First-principles data

crystal & symmetry & functional & remark & result \\
\hline
Pt$_2$InBi & Pmn2$_1$, #31 & PET-OMAD-S (machine-learned potential) & doubtful: it relaxed to a cell whose proportions differ from the given one's by over 8% & volume of the conventional unit cell 160.4 Å³; number of atoms in the cell 8 \\
ordered Na$_{1.5}$Li$_{0.5}$CO$_3$ & C2/m, #12 & DFT (r2SCAN) & - & volume of the conventional unit cell 248.6 Å³; number of atoms in the cell 24 \\
TlInCdGeS$_4$ & I222, #23 & DFT (r2SCAN) & - & volume of the conventional unit cell (Z = 2) 399.0 Å³ \\
Ta$_2$Mo & I4/mmm, #139 & r2SCAN+rVV10 & - & volume of the conventional unit cell (6 atoms) 101.8 Å³ \\
Rb$_2$Na$_2$PCl & R$\bar{3}$m, #166 & DFT (PBE) & - & volume of the conventional unit cell (hexagonal axes) 710.1 Å³; number of atoms in the cell 18 \\
HgZnTe$_2$ & I$\bar{4}$2d, #122 & r2SCAN+rVV10 & - & volume of the conventional unit cell 498.7 Å³; number of formula units Z 4 \\
ReO$_3$ & P4/mmm, #123 & rev-vdW-DF2 & - & volume of the conventional unit cell 52.90 Å³; number of formula units Z 1; volume per atom 13.22 Å³ \\
K$_2$CdGe & Cmcm, #63 & DFT (LDA) & - & volume of the conventional unit cell 484.2 Å³; number of formula units Z 4 \\
half-Heusler LuPdBi & - & DFT (r2SCAN) & - & volume of the conventional unit cell (12 atoms) 289.5 Å³ \\
ordered Hf$_{0.5}$Zr$_{0.5}$O$_2$ & P$\bar{4}$m2, #115 & DFT (r2SCAN) & - & volume of the conventional unit cell 66.65 Å³; number of atoms in the cell 6 \\
Y$_2$O$_2$(SeO$_3$) & P$\bar{1}$, #2 & DFT (r2SCAN) & - & volume of the conventional unit cell (Z = 2) 247.4 Å³ \\
LiF & Pnma, #62 & DFT (r2SCAN) & - & volume of the conventional unit cell (16 atoms) 167.4 Å³; volume per atom 10.46 Å³ \\